compound & symmetry & system & method & remark & result \\
\hline
high-temperature hexagonal BaAl$_{2}$O$_{4}$ & - & - & rigid-ion Morse (force field) & - & lowest optical-branch frequency at the BZ center (negative for an imaginary mode) 52.97 1/cm \\
Sc6SiAs2Se3 & C2/m & - & r²SCAN & - & mean Bader effective charge Q$_{B}$ of Sc 1.64 e; mean Bader effective charge Q$_{B}$ of Si -1.95 e; mean Bader effective charge Q$_{B}$ of As -1.79 e; mean Bader effective charge Q$_{B}$ of Se -1.44 e \\
Ta(100) [Im-3m] deposited on ZnF$_{2}$(100) [P4$_{2}$/mnm] & - & - & r²SCAN+rVV10 with HSE06 band edges & this method failed a lab check: a barrier's change between two metals on one substrate & n-SBH 1.86 eV; p-SBH 4.29 eV \\
CsMo$_{3}$I$_{3}$Cl$_{4}$ & #163 & - & r²SCAN+U+rVV10 & - & formation energy from the elements -0.83 eV per atom \\
YScO$_{3}$ & #74 & - & r²SCAN & - & number of electrons in occupied 4d states per Y atom 1.2; occupied Y 4d band centre relative to the VBM -2.67 eV; number of electrons in occupied 3d states per Sc atom 1.2; occupied Sc 3d band centre relative to the VBM -2.73 eV; number of electrons in occupied 2p states per O atom 5.0; occupied O 2p band centre relative to the VBM -2.09 eV \\
AgScMo$_{2}$O$_{8}$ & #164 & positive charge carriers (holes) & r²SCAN + SOC & The holes are so heavy that they may hop rather than move in bands, which the calculation assumes & S (300 K, doping 1e+18 cm⁻³) 833 uV/K; S (300 K, doping 1e+19 cm⁻³) 635 uV/K; S (300 K, doping 1e+20 cm⁻³) 436 uV/K; S (300 K, doping 1e+21 cm⁻³) 234 uV/K \\
Ba$_{2}$Sn$_{8}$Bi & #2 & - & r²SCAN & - & number of electrons in occupied 5p states per Ba atom 6.0; centroid of the occupied Ba 5p PDOS (E$_{F}$ = 0) -13.98 eV; number of electrons in occupied 5s states per Sn atom 1.6; centroid of the occupied Sn 5s PDOS (E$_{F}$ = 0) -6.96 eV; number of electrons in occupied 5p states per Sn atom 2.7; centroid of the occupied Sn 5p PDOS (E$_{F}$ = 0) -2.68 eV \\
interface of La$_{0.5}$Bi$_{0.5}$Al$_{0.75}$Sc$_{0.25}$O$_{3}$ with BaTiO$_{3}$, strained to SrTiO$_{3}$ (001) & - & - & a dielectric-dependent hybrid + SOC & - & valence band offset E$_{v}$(La$_{0.5}$Bi$_{0.5}$Al$_{0.75}$Sc$_{0.25}$O$_{3}$) − E$_{v}$(BaTiO$_{3}$) 0.158 eV; computed bandgap of La$_{0.5}$Bi$_{0.5}$Al$_{0.75}$Sc$_{0.25}$O$_{3}$ 4.232 eV; computed bandgap of BaTiO$_{3}$ 3.203 eV \\
NiGaP & #216 & - & MACE-MPA-0 (machine-learned potential) & - & average volume per atom 14.3 A^3/atom \\
Mn$_{3}$FePt$_{2}$ & #65 & - & r²SCAN & - & shear modulus G 84 GPa; E 212 GPa \\
MgCd$_{7}$Te$_{8}$ & #216 & lithium dopant on a magnesium site, optimal growth conditions for forming the defect & r²SCAN+rVV10 with HSE06 band edges & - & formation energy at the VBM for charge state +1 1.25 eV; formation energy at the VBM for charge state 0 0.99 eV; formation energy at the VBM for charge state -1 1.08 eV \\
Ag$_{2}$CS$_{3}$ & #11 & - & HSE06 & doubtful: it includes the strain energy of another functional's geometry & formation energy from the elements 0.10 eV per atom \\
Cs$_{2}$KTaPo$_{4}$ & #121 & - & r²SCAN+rVV10 shifted to the HSE06 gap & - & n$_{∞}$ 2.43; optical permittivity ε$_{opt}$ 5.91; n(589 nm) 2.95; static electronic birefringence 0.026; double refraction for 589 nm light 0.057; photon energy hν at the 1 per micron onset of direct absorption 1.79 eV \\
HgSnGeO$_{5}$ & #15 & - & r²SCAN & - & number of electrons in occupied 5d states per Hg atom 9.9; occupied Hg 5d band centre relative to the VBM -4.55 eV; number of electrons in occupied 5s states per Sn atom 0.6; occupied Sn 5s band centre relative to the VBM -6.72 eV; number of electrons in occupied 5p states per Sn atom 0.9; occupied Sn 5p band centre relative to the VBM -4.06 eV \\
Cr(100) contact to 1L MoS$_{2}$ & - & - & r²SCAN+rVV10 with HSE06 band edges & the sheet didn't stay whole; this method failed a lab check: a barrier's change between two contacts, against spectra & n-SBH 0.992 eV; p-SBH 1.09 eV \\
L10 CoPt & P4/mmm & Ir substituting for Pt, 25% Ir & LDA & - & mean density of states in a window of roughly ±0.4 eV centred on E$_{F}$ 1.395 states/eV per atom; spin polarization around the Fermi energy -24.96 %; net magnetic moment of the simulation cell (spin only) 8.014 μ_B; largest single-site spin moment (m$_{max}$) 1.610 μ_B \\